Simulation summary

Formula & Symmetry & Theory & Result \\
\hline
Hf4NbVSe6Te6 & P1 & rVV10 & cell volume V 497.9 Å³; number of formula units Z 1; volume per atom 27.66 Å³ \\
Tl2PaSb2S6 & C2/m & r2SCAN+rVV10 & cell volume V 618.9 Å³; number of formula units Z 2 \\
Hf2Mo2C3N & R3m, no. 160 & DFT (LDA) & cell volume V (hexagonal axes, 24 atoms) 258.8 Å³ \\
ScHf5N4 & C2/m, no. 12 & DFT (LDA) & cell volume V 265.6 Å³; number of atoms in the cell 20 \\
ordered Hg0.25Zn0.75S & P3m1, no. 156 & DFT-r2SCAN & cell volume V (16 atoms) 336.6 Å³; volume per atom 21.04 Å³ \\
Ba2Nb5O9 & P4/mmm & DFT-r2SCAN & cell volume V 213.9 Å³; number of formula units Z 1; volume per atom 13.37 Å³ \\
B1 potassium iodide & - & DFT-PBEsol & cell volume V 345.0 Å³; number of formula units Z 4; volume per atom 43.13 Å³ \\
AlIn & P4/mmm & PET-OMAD-S (machine-learned potential) & cell volume V 42.25 Å³; number of formula units Z 1; volume per atom 21.12 Å³ \\
RaAg2SiS4 & I222 & DFT-r2SCAN & cell volume V 386.2 Å³; number of formula units Z 2; volume per atom 24.14 Å³ \\
Am2Nb2O7 & Cmc2_1, no. 36 & DFT-r2SCAN & cell volume V 601.9 Å³; number of atoms in the cell 44; volume per atom 13.68 Å³ \\
TiAu4 & I4/m, no. 87 & DFT-PBEsol & cell volume V (Z = 2) 165.2 Å³ \\
Ag5Cu2In5 & P3m1, no. 156 & rev-vdW-DF2 & cell volume V (Z = 1) 233.9 Å³ \\